Simulation summary

Formula & Space group & Case & Theory & Remark & Result \\
\hline
cinnabar-type mercuric selenide & - & selenium-on-mercury antisite defect, in the growth that favours it most & r²SCAN+rVV10 with HSE06 band edges & further charges may be stable & charge-state 0 formation energy (EF at the VB maximum) 0.76 eV \\
monoclinic ordered WSe0.5S1.5 & Pm, monoclinic & fluorine substituting for sulfur, site 1b at -0.0 0.5 0.75, in the growth that favours it most & r²SCAN+rVV10 with HSE06 band edges & - & charge-state +1 formation energy (EF at the VB maximum) 1.02 eV; charge-state 0 formation energy (EF at the VB maximum) 1.82 eV; charge-state -1 formation energy (EF at the VB maximum) 3.09 eV \\
BaLaAuSeS2 & Cmcm & La vacancy, in the growth that favours it most & r²SCAN+rVV10 with HSE06 band edges & - & charge-state +1 formation energy (EF at the VB maximum) 2.40 eV; charge-state -1 formation energy (EF at the VB maximum) 3.34 eV; charge-state -3 formation energy (EF at the VB maximum) 4.84 eV \\
cubic ordered Cd0.75Zn0.25S & P-43m, cubic & sulfur interstitial, in the growth that favours it most & r²SCAN with HSE06 band edges & - & charge-state -2 formation energy (EF at the VB maximum) 6.24 eV \\
cubic Zn2Ti3O8 & - & zinc vacancy, in the growth that favours it most & r²SCAN with HSE06 band edges & further charges may be stable & charge-state +2 formation energy (EF at the VB maximum) 0.91 eV; charge-state +1 formation energy (EF at the VB maximum) 2.60 eV; charge-state 0 formation energy (EF at the VB maximum) 4.63 eV; charge-state -2 formation energy (EF at the VB maximum) 6.59 eV \\
Ag2GaBO4 & I-4 & Ho on Ag's site, site 2a at 0 0 0, in equilibrium with the phases into which the crystal would decompose & r²SCAN with HSE06 band edges & further charges may be stable & charge-state +1 formation energy (EF at the VB maximum) 1.57 eV; charge-state 0 formation energy (EF at the VB maximum) 3.60 eV \\
ZrSe3 & P21/m & Br on Se's site, site 2e at 0.74 0.25 0.45, in the growth that favours it most & r²SCAN+rVV10 with HSE06 band edges & further charges may be stable & charge-state +1 formation energy (EF at the VB maximum) 0.09 eV; charge-state 0 formation energy (EF at the VB maximum) 1.09 eV \\
Ca6SnO8 & Fm-3m & Sb on Sn's site, in the growth that favours it most & r²SCAN with HSE06 band edges & - & charge-state +1 formation energy (EF at the VB maximum) -3.62 eV; charge-state -1 formation energy (EF at the VB maximum) 4.97 eV \\
Cd4ZnTe5 & R3m & Zn on Cd's site, site 3a at 0 0 0, in the growth that favours it most & r²SCAN+rVV10 with HSE06 band edges & - & charge-state 0 formation energy (EF at the VB maximum) 0.01 eV \\
tetragonal AgGaSiS4 & I-4, tetragonal & gallium-on-silicon antisite defect, in the growth that favours it most & r²SCAN with HSE06 band edges & further charges may be stable & charge-state +1 formation energy (EF at the VB maximum) 1.32 eV; charge-state 0 formation energy (EF at the VB maximum) 1.00 eV; charge-state -1 formation energy (EF at the VB maximum) 1.70 eV \\
Mg5Se4S & Immm & interstitial Se, in the growth that favours it most & r²SCAN with HSE06 band edges & - & charge-state +2 formation energy (EF at the VB maximum) 1.95 eV; charge-state -1 formation energy (EF at the VB maximum) 5.82 eV \\
wollastonite-2M (monocalcium silicate) & - & oxygen vacancy, site 4e at 0.24 0.63 0.01, in the growth that favours it most & r²SCAN with HSE06 band edges & - & charge-state +2 formation energy (EF at the VB maximum) -5.58 eV; charge-state +1 formation energy (EF at the VB maximum) -1.59 eV; charge-state 0 formation energy (EF at the VB maximum) 1.29 eV; charge-state -1 formation energy (EF at the VB maximum) 7.79 eV; charge-state -2 formation energy (EF at the VB maximum) 14.99 eV \\
zinc(II) selenide (ZnSe) & - & titanium substituting for zinc, in the growth that favours it most & r²SCAN with HSE06 band edges & - & charge-state +2 formation energy (EF at the VB maximum) -1.01 eV; charge-state +1 formation energy (EF at the VB maximum) -0.35 eV; charge-state 0 formation energy (EF at the VB maximum) 1.12 eV \\
orthorhombic lithium orthothioborate (Li3BS3) & Pnma, orthorhombic & hydrogen in an interstitial position, in the growth that favours it most & r²SCAN with HSE06 band edges & - & charge-state +1 formation energy (EF at the VB maximum) -0.35 eV; charge-state -1 formation energy (EF at the VB maximum) 3.41 eV \\
LiTlNd2Mo4O16 & C2/c & Li on Nd's site, in the growth that favours it most & r²SCAN with HSE06 band edges & further charges may be stable & charge-state -1 formation energy (EF at the VB maximum) 3.26 eV; charge-state -2 formation energy (EF at the VB maximum) 4.43 eV \\
monoclinic Hg2(AsO4)F & C2/c, monoclinic & lanthanum substituting for mercury, site 8f at 0.05 0.25 0.49, in equilibrium with the phases into which the crystal would decompose & r²SCAN with HSE06 band edges & further charges may be stable & charge-state 0 formation energy (EF at the VB maximum) 1.65 eV \\